First-principles data

Within r²SCAN+U, WAl2O6 [No. 136] is found to have a total magnetic moment per formula unit of 0.00 μB.

Within PBE+U, CrK2RbF7 [No. 127] (remark: another spin order may be lower) is found to have a total magnetic moment per formula unit of 2.00 μB.

Sc2MgGa2 [P4/mbm] was studied in DFT-PBE, where its total magnetic moment per formula unit equals 0.00 μB.

Sn3AgLa3 [No. 12] was studied in DFT-PBEsol, where its total magnetic moment per formula unit equals 0.00 μB.

Sb2RuFeO6 [No. 25] was studied in DFT-PBEsol (remark: doubtful; another spin order may be lower), where its total magnetic moment per formula unit equals 3.31 μB.

MoMgB4 [No. 191] was studied in r²SCAN+rVV10, where its total magnetic moment per formula unit equals 0.00 μB.

Within r²SCAN+rVV10, Cd3HgSe4 [No. 215] is found to have a total magnetic moment per formula unit of 0.00 μB.

HgPtSe3 [C2/m] was studied in r²SCAN+rVV10, where its total magnetic moment per formula unit equals 0.00 μB.

Within DFT-r2SCAN, AuPd3Mg2 [No. 11] is found to have a total magnetic moment per formula unit of 0.00 μB.

Within r²SCAN+U, AlCoNa2O4 [No. 12] is found to have a total magnetic moment per formula unit of 0.00 μB.

Within DFT-r2SCAN, Cu3Zr [No. 59] is found to have a total magnetic moment per formula unit of 0.00 μB.

BiHfSb [No. 129] was studied in r²SCAN+rVV10, where its total magnetic moment per formula unit equals 0.00 μB.

Within r²SCAN+rVV10, GdNa3H6 [No. 14] (remark: the magnetic order is undecided) is found to have a total magnetic moment per formula unit of 7.0 μB.

ThSe2 [No. 225] was studied in r²SCAN+rVV10, where its total magnetic moment per formula unit equals 0.00 μB.

Li2TiBO5 [P4/nmm] was studied in DFT-r2SCAN, where its total magnetic moment per formula unit equals 1.00 μB.

Within r²SCAN+U+rVV10, Cu2MgP2O8 [No. 1] is found to have a total magnetic moment per formula unit of 0.00 μB.